DFT results

Crystal & Space group & Method & Result \\
\hline
CaAlSiO4F & C2/c & DFT-r2SCAN & principal EFG component V_zz at the Ca site 5.39 ×10²¹ V/m²; Ca quadrupolar asymmetry parameter η_Q 0.08; Ca NQCC (absolute value) 5.32 MHz; highest Ca NQR frequency 1.14 MHz; principal EFG component V_zz at the Al site 2.26 ×10²¹ V/m²; Al quadrupolar asymmetry parameter η_Q 0.45 \\
orthorhombic Br2ClCuLi2 & No. 36 & DFT-r2SCAN & principal EFG component V_zz at the Li site -0.027 ×10²¹ V/m²; Li quadrupolar asymmetry parameter η_Q 0.12; Li NQCC (absolute value) 0.026 MHz; highest Li NQR frequency 0.013 MHz; principal EFG component V_zz at the Cu site -0.79 ×10²¹ V/m²; Cu quadrupolar asymmetry parameter η_Q 0.37 \\
orthorhombic Au2In3Pd2 & No. 65 & DFT-r2SCAN & principal EFG component V_zz at the Pd site 2.04 ×10²¹ V/m²; Pd quadrupolar asymmetry parameter η_Q 0.27; Pd NQCC (absolute value) 32.6 MHz; highest Pd NQR frequency 9.65 MHz \\
tetragonal As4La2NiRh3 & No. 115 & DFT-r2SCAN & principal EFG component V_zz at the La site -1.23 ×10²¹ V/m²; La quadrupolar asymmetry parameter η_Q 0.05; La NQCC (absolute value) 6.14 MHz; highest La NQR frequency 1.31 MHz; principal EFG component V_zz at the Ni site 0.41 ×10²¹ V/m²; Ni quadrupolar asymmetry parameter η_Q 0.00 \\
rhombohedral Ca2Ni9Sc & No. 166 & DFT-r2SCAN & principal EFG component V_zz at the Ca site -0.49 ×10²¹ V/m²; Ca quadrupolar asymmetry parameter η_Q 0.00; Ca NQCC (absolute value) 0.483 MHz; highest Ca NQR frequency 0.103 MHz; principal EFG component V_zz at the Sc site 3.68 ×10²¹ V/m²; Sc quadrupolar asymmetry parameter η_Q 0.00 \\
orthorhombic PRhSe & No. 31 & DFT-r2SCAN & principal EFG component V_zz at the Rh site 1.33 ×10²¹ V/m²; Rh quadrupolar asymmetry parameter η_Q 0.44; principal EFG component V_zz at the P site 9.62 ×10²¹ V/m²; P quadrupolar asymmetry parameter η_Q 0.07; principal EFG component V_zz at the Se site 19.9 ×10²¹ V/m²; Se quadrupolar asymmetry parameter η_Q 0.87 \\
triclinic C21H16OS & No. 2 & r2SCAN+rVV10 & principal EFG component V_zz at the O site 14.4 ×10²¹ V/m²; O quadrupolar asymmetry parameter η_Q 0.36; O NQCC (absolute value) 8.92 MHz; highest O NQR frequency 2.61 MHz; principal EFG component V_zz at the S site -26.9 ×10²¹ V/m²; S quadrupolar asymmetry parameter η_Q 0.65 \\
tetragonal Mo2Ni9Zn & No. 123 & DFT-r2SCAN & principal EFG component V_zz at the Mo site 2.27 ×10²¹ V/m²; Mo quadrupolar asymmetry parameter η_Q 0.00; Mo NQCC (absolute value) 1.21 MHz; highest Mo NQR frequency 0.362 MHz; principal EFG component V_zz at the Zn site 0.62 ×10²¹ V/m²; Zn quadrupolar asymmetry parameter η_Q 0.00 \\
monoclinic MnN6P2Pa & No. 15 & DFT-r2SCAN & principal EFG component V_zz at the Mn site 2.62 ×10²¹ V/m²; Mn quadrupolar asymmetry parameter η_Q 0.33; Mn NQCC (absolute value) 20.9 MHz; highest Mn NQR frequency 6.15 MHz; principal EFG component V_zz at the P site -3.79 ×10²¹ V/m²; P quadrupolar asymmetry parameter η_Q 0.46 \\
orthorhombic La3NSi & No. 62 & r2SCAN+rVV10 & principal EFG component V_zz at the Si site 1.73 ×10²¹ V/m²; Si quadrupolar asymmetry parameter η_Q 0.21; principal EFG component V_zz at the N site -0.42 ×10²¹ V/m²; N quadrupolar asymmetry parameter η_Q 0.56; N NQCC (absolute value) 0.208 MHz; highest N NQR frequency 0.185 MHz \\
LaMg3Ir & P21/m & DFT-r2SCAN & principal EFG component V_zz at the La site 8.67 ×10²¹ V/m²; La NQCC (absolute value) 43.2 MHz; highest La NQR frequency 8.96 MHz \\
tetragonal Ni6SnTe2 & No. 107 & DFT-r2SCAN & principal EFG component V_zz at the Sn site -2.81 ×10²¹ V/m²; Sn quadrupolar asymmetry parameter η_Q 0.00 \\
ScRh2Sn & I4/mmm & DFT-r2SCAN & principal EFG component V_zz at the Sc site -0.58 ×10²¹ V/m²; Sc quadrupolar asymmetry parameter η_Q 0.00; Sc NQCC (absolute value) 3.09 MHz; highest Sc NQR frequency 0.663 MHz; principal EFG component V_zz at the Rh site 0.87 ×10²¹ V/m²; Rh quadrupolar asymmetry parameter η_Q 0.00 \\
tetragonal IrO6TaZn & No. 102 & DFT-r2SCAN & principal EFG component V_zz at the Zn site -3.65 ×10²¹ V/m²; Zn quadrupolar asymmetry parameter η_Q 0.72; Zn NQCC (absolute value) 10.8 MHz; highest Zn NQR frequency 2.98 MHz; principal EFG component V_zz at the Ta site 14.7 ×10²¹ V/m² \\
La3Pt3Ge & C2/m & DFT-r2SCAN & principal EFG component V_zz at the Ge site 9.66 ×10²¹ V/m²; Ge quadrupolar asymmetry parameter η_Q 0.28; Ge NQCC (absolute value) 45.8 MHz; highest Ge NQR frequency 7.58 MHz \\
rhombohedral Ge2Mg2SrZn2 & No. 166 & DFT-r2SCAN & principal EFG component V_zz at the Sr site -0.53 ×10²¹ V/m²; Sr quadrupolar asymmetry parameter η_Q 0.00; Sr NQCC (absolute value) 3.91 MHz; highest Sr NQR frequency 0.652 MHz; principal EFG component V_zz at the Mg site 0.10 ×10²¹ V/m²; Mg quadrupolar asymmetry parameter η_Q 0.00 \\